Simulation summary

With r2SCAN, we obtain for PbLi2O2 in C2/c a total spin moment per formula unit of 0.00 μB.
Calculations on CaTi36Si17N18 in P-6m2 with r2SCAN yield a total spin moment per formula unit of 0.00 μB.
With r2SCAN, we obtain for Rh3KO6 in P-31m (remark: the magnetic order is undecided) a total spin moment per formula unit of 0.82 μB.
Calculations on Ga2Ag9Sr in I41/amd with r2SCAN yield a total spin moment per formula unit of 0.00 μB.
Calculations on SnMn3C in Pm-3m with PBE (remark: other calculations of this phase find no net moment) yield a total spin moment per formula unit of 3.04 μB.
With HSEsol, we obtain for Sn16Zn15PdSb32 in P-4 a total spin moment per formula unit of 0.00 μB.
Calculations on Zr2HfO3 in P-62m with r2SCAN yield a total spin moment per formula unit of 0.00 μB.
With PBEsol, we obtain for La3Si4 in Immm a total spin moment per formula unit of 0.00 μB.
Calculations on TiAg2Au in Fmmm with WC (remark: another spin order may be lower) yield a total spin moment per formula unit of 0.77 μB.
Calculations on PtCoFe2 in Amm2 with PBE (remark: another spin order may be lower) yield a total spin moment per formula unit of 7.48 μB.
Calculations on Nb5TiC4 in C2/m with r2SCAN yield a total spin moment per formula unit of 0.00 μB.
With r2SCAN, we obtain for cristobalite silicon dioxide in P41212 a total spin moment per formula unit of 0.00 μB.
With LDA, we obtain for L10 NiFe in P4/mmm a total spin moment per formula unit of 2.89 μB.
Calculations on Zn2Ir4NiMg in Pmn21 with r2SCAN yield a total spin moment per formula unit of 0.00 μB.
Calculations on antiperovskite Sr3SbN in Pm-3m with r²SCAN+rVV10 yield a total spin moment per formula unit of 0.00 μB.
Calculations on IrBiAc2O8 in P-1 with r2SCAN yield a total spin moment per formula unit of 0.00 μB.
Calculations on ReAlSi in Cmcm with r2SCAN yield a total spin moment per formula unit of 0.00 μB.
Calculations on AuPd2Ni in P4/mmm with r2SCAN yield a total spin moment per formula unit of 0.00 μB.
With r2SCAN, we obtain for InTe2 in Cmcm a total spin moment per formula unit of 0.00 μB.
Calculations on Ga2SbP in I-42d with r2SCAN yield a total spin moment per formula unit of 0.00 μB.
Calculations on RhCs3ClF5 in C2/m with r²SCAN+rVV10 yield a total spin moment per formula unit of 0.00 μB.
With r2SCAN, we obtain for NaCdInI2Br2 in Pnma a total spin moment per formula unit of 0.00 μB.
Calculations on Co8RhPt in P4/m with MS1 (remark: another spin order may be lower) yield a total spin moment per formula unit of 15.90 μB.
Calculations on VSe2 in P42/mnm with PBEsol yield a total spin moment per formula unit of 0.23 μB.
Calculations on AlAg2LaS4 in I222 with r²SCAN+rVV10 yield a total spin moment per formula unit of 0.00 μB.
With B3LYP, we obtain for Cr7C3 in Pnma a total spin moment per formula unit of 4.0 μB.
With PBEsol, we obtain for V7Ti in R-3m a total spin moment per formula unit of 0.00 μB.
Calculations on InCo4Lu in F-43m with r2SCAN yield a total spin moment per formula unit of 6.43 μB.
With r²SCAN+rVV10, we obtain for Hf2Pb2Ge11O30 in P-31m a total spin moment per formula unit of 0.00 μB.
Calculations on Ni4CoW2 in C2/m with r2SCAN yield a total spin moment per formula unit of 0.00 μB.
With r2SCAN, we obtain for AlSr2Si3 in Imm2 a total spin moment per formula unit of 0.00 μB.
With HSE06, we obtain for CaNaKSiS4 in I212121 a total spin moment per formula unit of 0.00 μB.